First-principles data

r2SCAN+rVV10 run on Al₂PtLi [Fm3̄m] finished: unit cell volume = 219.8 Å³, number of atoms in the cell = 16
r2SCAN+rVV10 run on C₇H₅N₃S₂ [P2₁/c] finished: volume of the unit cell = 789.5 Å³, number of formula units Z = 4
r²SCAN run on WLi₂O₄ [P2₁2₁2₁] finished: cell volume V (Z = 4) = 286.4 Å³
GGA-PBEsol run on Nb₃TaO₈F₄ [Pmm2] finished: cell volume V = 242.5 Å³, number of formula units Z = 1
r²SCAN run on GeSi₇O₁₆ [P3₁21] finished: unit cell volume = 915.8 Å³, number of atoms in the cell = 72
MACE-MPA-0 (machine-learned potential) run on HfZrCoSi2 [I-4m2] finished: unit cell volume = 162.9 Å³, number of atoms in the cell = 10
r²SCAN run on ZnS [P3m1] finished: volume of the conventional unit cell = 548.0 Å³, number of formula units Z = 14, volume per atom = 19.57 Å³
GGA-PBE run on Cs2RbPb3I9 [P-3m1] finished: unit cell volume (Z = 1) = 780.4 Å³
GGA-PBE run on Ti2VO6 [P42/mnm] finished: unit cell volume (Z = 2) = 187.9 Å³, volume per atom = 10.44 Å³
GGA-PBEsol run on NbTaO₅ [P2₁/m] finished: unit cell volume = 193.6 Å³, number of formula units Z = 2, volume per atom = 13.83 Å³
r²SCAN run on GaLaSe₂ [Cmcm] finished: volume of the unit cell = 441.7 Å³, number of atoms in the cell = 16
BEEF-vdW run on TaGeSe₂ [P6₃/mmc] finished: unit cell volume = 182.8 Å³, number of formula units Z = 2
r2SCAN+rVV10 run on Bi₅HgNa₆ [Cmmm] finished: unit cell volume (24 atoms) = 652.6 Å³
GGA-PBEsol run on chalcopyrite ZnGeAs₂ finished: volume of the unit cell = 358.4 Å³, number of atoms in the cell = 16, volume per atom = 22.40 Å³
PET-OMAD-S (machine-learned potential) run on corderoite (Hg₃S₂Cl₂) finished: unit cell volume = 716.4 Å³, number of formula units Z = 4, volume per atom = 25.58 Å³
GGA-PBEsol run on SnIn₂CdN₄ [I4̄2m] finished: volume of the unit cell = 247.5 Å³, number of formula units Z = 2
r2SCAN+D3(BJ) run on CsCl-type CsBr [Pm3̄m] finished: volume of the conventional unit cell = 78.80 Å³, number of formula units Z = 1, volume per atom = 39.40 Å³
GGA-PBEsol run on VMn₂GeN [I4/mcm] finished: unit cell volume = 215.5 Å³, number of atoms in the cell = 20
r²SCAN run on WCdMg₂O₆ [R3] finished: unit cell volume (hexagonal axes, Z = 3) = 340.5 Å³, volume per atom = 11.35 Å³
rSCAN run on In₆La [P4/nbm] finished: unit-cell volume (14 atoms) = 383.4 Å³
PET-OMat-S+D3(BJ) (machine-learned potential) run on InGaSTe [P3m1] finished: volume of the unit cell = 110.5 Å³, number of atoms in the cell = 4
GGA-PBE run on Ni₄CoB₂Si [I4/mcm] finished: unit cell volume = 303.0 Å³, number of formula units Z = 4, volume per atom = 9.470 Å³
LDA run on Sn [P6₃/mmc] finished: volume of the conventional unit cell = 263.4 Å³, number of atoms in the cell = 8
r2SCAN+rVV10 run on SnGeO₃ [R3̄] finished: unit-cell volume (hexagonal axes, 30 atoms) = 438.0 Å³
r²SCAN run on In₂SrN₂ [P6₃/mmc] finished: volume of the unit cell = 175.8 Å³, number of atoms in the cell = 10
r²SCAN run on Na₆Te₅ [Imm2] finished: cell volume V = 704.4 Å³, number of atoms in the cell = 22
MACE-MPA-0 (machine-learned potential) run on V6MnCo [Amm2] finished: conventional cell volume (Z = 6) = 607.5 Å³
optB86b-vdW run on MgNi₂IrB [P4/mmm] finished: conventional cell volume (5 atoms) = 61.01 Å³
EAM (force field) run on AlPdZr [P6₃/mmc] finished: conventional cell volume (6 atoms) = 114.0 Å³
GFN1-xTB (tight binding) run on Ga₂In₃BN₆ [P3m1] finished: unit cell volume (12 atoms) = 164.1 Å³
GGA-PBE run on In5P4As [R3m] finished: unit-cell volume (hexagonal axes) = 811.8 Å³, number of formula units Z = 3
r2SCAN+U run on FeTi₂P₃O₁₂ [R3̄c] finished: cell volume V (hexagonal axes, Z = 6) = 1327 Å³